Calculated properties

r²SCAN run on Ru₂Co₂YB₄ in #59 finished: unit cell volume = 191.7 Å³, number of atoms in the cell = 18, volume per atom = 10.65 Å³
r²SCAN+rVV10 run on GaInCa₂Te₅ in #36 finished: volume of the conventional unit cell = 1107 Å³, number of atoms in the cell = 36, volume per atom = 30.74 Å³
r²SCAN run on CaO₃ in #41 finished: unit cell volume = 192.8 Å³, number of formula units Z = 4, volume per atom = 12.05 Å³
r²SCAN run on MgAs₂O₆ in #162 finished: unit cell volume (Z = 1) = 89.64 Å³